We ran HSE06 + SOC on electrons in SiNF (Pmn21) and found that its Seebeck coefficient at 300 K (doping 1e+18 per cm³) is -577 μV/K, its Seebeck coefficient at 300 K (doping 1e+19 per cm³) is -379 μV/K, its Seebeck coefficient at 300 K (doping 1e+20 per cm³) is -183 μV/K and its Seebeck coefficient at 300 K (doping 1e+21 per cm³) is -41 μV/K.
When Ba₃MnS₅ (No. 140) is calculated with r2SCAN+rVV10, the bulk over shear modulus is 1.81, the longitudinal sound speed is 4.22 km/s, the transverse sound speed is 2.38 km/s, the mean sound speed is 2.65 km/s, the Debye temperature is 264 K and the minimum lattice thermal conductivity is 0.56 W/(m K).
We ran r2SCAN on the (110) surface of SrScAgSSe2 (Cmcm) (3.8 Å film) and found that its surface electron affinity is 3.6 eV.
When Na₂AgCr₂O₈ (No. 2) is calculated with r2SCAN+U, the net magnetic moment is 0.0 μB per atom.